Simulation summary

| Crystal | Theory | Remark | Result |
|---|---|---|---|
| amorphous Ni$_{0.6}$B$_{0.4}$ | DFT (r2SCAN) | a learned potential made the glass; this method failed its lab check | κ$_{total}$(600 K) 9.56 W m⁻¹ K⁻¹ |
| Al$_{25}$B$_6$Ti$_{69}$ glass | DFT (r2SCAN) | a learned potential made the glass; some cells are partly ordered; this method failed its lab check | κ$_{total}$(600 K) 7.99 W m⁻¹ K⁻¹ |
| amorphous W33Ni25P25B17 | DFT (r2SCAN) | a learned potential made the glass; this method failed its lab check | κ$_{total}$(100 K) 1.44 W m⁻¹ K⁻¹; κ$_{total}$(150 K) 2.03 W m⁻¹ K⁻¹; κ$_{total}$(200 K) 2.61 W m⁻¹ K⁻¹; κ$_{total}$(250 K) 3.18 W m⁻¹ K⁻¹; κ$_{total}$(400 K) 4.94 W m⁻¹ K⁻¹; κ$_{total}$(500 K) 6.15 W m⁻¹ K⁻¹ |
| Ta$_{0.5}$Cu$_{0.5}$ glass | DFT (r2SCAN) | a learned potential made the glass; some cells are partly ordered; this method failed its lab check | κ$_{total}$(600 K) 10.2 W m⁻¹ K⁻¹ |